DFT results

## Fe4As5O13 (P-1)
r2SCAN+U shifted to the HSE06 gap results
computed onset above band gap: 0.04 eV
onset of direct absorption at 10 per μm: 3.37 eV
direct absorption at 589 nm: 0.61 per μm
efficiency of an ideal solar cell 0.5 μm thick by direct absorption: 16.7 %

## LaAlSi (I-4m2)
DFT (r2SCAN) results
interband ε2 (3 eV): 14
interband ε2 (5 eV): 9.7

## rutile GeO2 (P42/mnm), V_Ge-Sb_Ge complex
hybrid DFT (HSE06) results
remark: the host may rearrange around Sb_Ge–v_Ge(+3); a lower state of Sb_Ge–v_Ge(+3) may be missing; the host may rearrange around Sb_Ge–v_Ge(+1)
transition level above valence band (+3/+1): 0.43 eV
transition level below conduction band (+3/+1): 3.31 eV

## K3TmV2O8 (P-3m1)
DFT (r2SCAN) results
electron mass (in the ab plane): 1.5 m_e
electron mass (along c): 3.6 m_e

## TiSe2 contact to monolayer arsenene
r2SCAN+rVV10 results
unrelaxed work of separation: 0.307 J/m²
spacing: 3.14 Å
work function of the contact: 5.54 eV
change of vacuum level on adding the sheet: -0.272 eV

## Mg3Pd2CuIn3 (P-62m)
DFT (r2SCAN) results
wavelength (dip in reflectance): 560 nm
reflectance (dip in reflectance): 59 %

## MnAl6Si2 (P-62m)
DFT (r2SCAN) results
states at the Fermi level: 0.28 per eV per atom

## Ba2PAt (R-3m)
hybrid DFT (HSE06) results
computed band gap: 1.97 eV

## Fe4PtAl5 (P4/mmm)
DFT (r2SCAN) results
energy of formation: -0.36 eV per atom

## Sr4Ir (Fdd2)
DFT (r2SCAN) results
elastic constant (C44): 11.2 GPa
elastic constant (C55): 8.1 GPa
elastic constant (C66): 8.9 GPa

## Mg8Ni2Rh (C2/m)
DFT (r2SCAN) results
elastic constant (C46): 13.0 GPa

## Fr2KNiF6 (I4/mmm)
r2SCAN+U results
energy above hull: 0.0 meV/atom
density: 5.92 g/cm³
formation energy with spin-orbit coupling: -2.628 eV/atom

## MgAl2O4 (P3m1), N_O
the study of a defect in DD-RSH-CAM (with r2SCAN's lattice and size correction) results
defect's donor level by DD-RSH-CAM, below the conduction-band bottom: 6.24 eV
defect's acceptor level by DD-RSH-CAM, above the valence-band top: 3.38 eV
defect's deepest level by DD-RSH-CAM, from the nearer band edge: 3.38 eV

## MgMnSnCl6 (P-31c)
r2SCAN+U+rVV10 results
electron mass (in the ab plane): 1.4 m_e
electron mass (along c): 0.85 m_e

## TaCoSe5 (Cmcm), +2.25% uniaxial strain along [100]
r2SCAN+rVV10 results
density of states within about 0.4 eV of the Fermi level: 0.600 states/eV per atom
energy relative to the unstrained cell: 3.641 meV/atom
uniaxial stress, positive in tension: 2.538 GPa

## Ca3Pd2Au2 (C2/m)
DFT (r2SCAN) results
width of hyperbolic range: 0.00 eV
mean interband ε2 from 800 to 2500 nm: 24

## Nb2NiSe6 (P-3m1), (0001) surface
r2SCAN+rVV10 results
work function: 5.63 eV

## MgCr3(SO4)3(SeO4)3 (P1)
r2SCAN+U shifted to the HSE06 gap results
refractive index at long wavelengths: 2.00
electronic permittivity: 4.01
refractive index at 589 nm: 1.59
birefringence at long wavelengths: 0.214
birefringence at 589 nm: 0.620
onset of direct absorption at 1 per μm: 1.50 eV

## ZrNbMo2 (P4/mmm)
DFT (r2SCAN) results
volume: 17.6 Å³ per atom

## V2NiAu (P4/mmm)
r2SCAN + SOC results
orbital moments (spins along c, V): -0.019 μB
orbital moments (spins along a, V): -0.007 μB

## RaSrAs6 (Cm)
r2SCAN+rVV10 results
field gradient Vzz (Ra): -9.40 ×10²¹ V/m²
field gradient's asymmetry (Ra): 0.78
field gradient Vzz (Sr): 2.20 ×10²¹ V/m²
field gradient's asymmetry (Sr): 0.86
quadrupole coupling size (Sr): 16.2 MHz
highest NQR line (Sr): 2.53 MHz

## Er3Fe2Ge3 (Cmcm)
DFT (r2SCAN) results
energy of formation: -0.66 eV per atom

## MnPd4Ag (C2/m)
DFT (r2SCAN) results
energy of formation: -0.23 eV per atom

## calcium-ferrite-type CaGa2O4 (Pnma), at 600 K
DFT (r2SCAN) results
cubic forces at classical thermal displacements percent of harmonic: 19
four phonon percent of heat carrying phonons scattering: 7
tunnelling percent of conductivity: 23

## LaPtSi (P-6m2)
DFT (r2SCAN) results
electrons per atom (filled shells, Si 3p): 3.0
band centre from the Fermi level (filled shells, Si 3p): -2.75 eV

## ScPd2In2 (R-3m)
DFT (r2SCAN) results
states at the Fermi level per eV per atom of its element (Sc 3d): 0.60
states at the Fermi level per eV per atom of its element (Pd 4d): 0.16
states at the Fermi level per eV per atom of its element (In 5s): 0.050
states at the Fermi level per eV per atom of its element (In 5p): 0.23

## C2PN3Cl4 (Cmcm)
r2SCAN+rVV10 results
elastic constant (C11): 20.1 GPa
elastic constant (C12): 13.7 GPa
elastic constant (C13): 0.4 GPa
elastic constant (C22): 29.3 GPa
elastic constant (C23): 1.8 GPa
elastic constant (C33): 34.7 GPa

## LaCoN3 (P21/c)
DFT (r2SCAN) results
shear modulus: 23 GPa
Young's modulus: 62 GPa

## Pd9Zn2Sb (P4/mmm)
DFT (r2SCAN) results
nearest neighbours (Pd–Zn): 2.71 Å
nearest neighbours (Pd–Pd): 2.74 Å
nearest neighbours (Pd–Sb): 2.79 Å

## Si2(CN2)N2 (Aea2), Zr on C's site
r2SCAN with HSE06 band edges results
remark: further charges may be stable
unpaired electrons (charge +2): 0.00
unpaired electrons (charge +1): 1
unpaired electrons (charge 0): 0.00

## MoSeTe (Cm), -1.5% biaxial strain in the (100) plane
rev-vdW-DF2 results
remark: doubtful
mean electron mass: 0.50 electron masses

## film of SnF3(100) (Fm-3m) on Cu2O(110) (Pn-3m), lattice match 3
r2SCAN+rVV10 with HSE06 band edges results
valence offset (film less substrate): -2.25 eV
conduction offset (film less substrate): -0.229 eV